Hf-Fe-Rh compound Hf₃FeRh₂ (space group P4/mmm)
functional: DFT-r2SCAN
remark: doubtful
magnetic moment: 1.33 μB per formula unit

strontium nickel germanide SrNi₂Ge₂ (space group I4/mmm)
functional: DFT-r2SCAN
net moment: 0.00 μB per formula unit

FeAlN2 (space group P3m1)
functional: DFT-r2SCAN
magnetic moment per formula unit: 0.00 μB

yttrium zirconium telluride YZrTe (space group I4/mmm)
functional: r2SCAN+rVV10
total spin moment per formula unit: 0.00 μB

thallium manganese chromium oxide Tl₂MnCr₂O₆ (space group Pnma)
functional: r2SCAN+rVV10
total magnetic moment per formula unit: 0.00 μB

scandium copper boride ScCuB₄ (space group Cmmm)
functional: DFT-PBE
net moment: 0.00 μB/formula unit

Ca2MgIn3 (space group P3m1)
functional: DFT-PBEsol
total spin moment per formula unit: 0.00 μB

KMgN (space group Cmce)
functional: DFT-r2SCAN
magnetic moment per formula unit: 0.00 μB